Computed values

Experiment gives NbPS (Immm) a superconducting temperature of 12 K. We ran anisotropic Eliashberg theory in r2SCAN on NbPS (Immm) and found that its superconducting temperature by anisotropic Eliashberg theory in r2SCAN is 5.6 K.